We ran r2SCAN+rVV10 with HSE06 band edges on a vacancy on the tellurium sublattice in In2Te5(I) (space group Cc, no. 9) (Wyckoff site 4a, x = 0.49, y = 0.27, z = 0.74) (remark: further charges may be stable) and found that its full width at half maximum of the emission band at 300 K for hole capture at charge -1 is 0.31 eV.